DFT (r2SCAN) gives Cu1 Te2 V1 in P21/m a unit cell volume of 184.3 Å³ and a number of atoms in the cell of 8.

hybrid DFT (HSE06) gives CaCO2(SO4) in C2 a unit cell volume (18 atoms) of 279.7 Å³.

DFT (r2SCAN) gives Hg4Zr11N10 in P-3m1 a unit cell volume (25 atoms) of 360.8 Å³ and a volume per atom of 14.43 Å³.

r2SCAN+rVV10 gives Ag1 Na2 Sb1 in Cmcm a unit cell volume (16 atoms) of 410.9 Å³.

DFT (r2SCAN) gives K2 Np1 O6 Pr1 in Fm-3m a unit cell volume (40 atoms) of 671.2 Å³ and a volume per atom of 16.78 Å³.

r2SCAN+rVV10 gives Cl1 Po1 Sb1 in P3m1 a unit cell volume of 94.95 Å³ and a number of atoms in the cell of 3.

DFT-PBEsol gives 2H-YCuO2 a unit cell volume of 120.5 Å³, a number of atoms in the cell of 8 and a volume per atom of 15.07 Å³.

DFT (r2SCAN) gives F7 Mg2 Na3 in I4/mmm a unit cell volume (24 atoms) of 290.6 Å³.

SCAN+rVV10 predicts that Au2 Ge1 Te4 Zn1 in I-4 has a unit cell volume of 458.3 Å³, a number of atoms in the cell of 16 and a volume per atom of 28.64 Å³.

DFT (r2SCAN) predicts that akermanite Ca2MgSi2O7 has a unit cell volume of 304.8 Å³ and a number of formula units Z of 2.

r2SCAN+rVV10 predicts that Cs1 Te4 in P21/c has a unit cell volume (Z = 4) of 810.4 Å³ and a volume per atom of 40.52 Å³.

MACE-MPA-0 (machine-learned potential) gives C15 CaAl2 in Fd-3m a unit cell volume of 508.1 Å³ and a number of formula units Z of 8.

DFT (r2SCAN) predicts that Br1 Cl3 Cs1 Ge1 Rb1 in Imm2 has a unit cell volume (14 atoms) of 484.3 Å³.

DFT (LDA) gives rock-salt CaSe in Fm-3m a unit cell volume of 196.8 Å³, a number of atoms in the cell of 8 and a volume per atom of 24.60 Å³.

Tersoff (force field) gives Ge2 Si3 in R3m a unit cell volume (hexagonal axes, 30 atoms) of 630.6 Å³.

PET-MAD-S 1.6 (machine-learned potential) gives Cd3 Zn5 in Pmm2 (remark: doubtful: it relaxed to a cell whose proportions differ from the given one's by over 8%) a unit cell volume (8 atoms) of 137.1 Å³.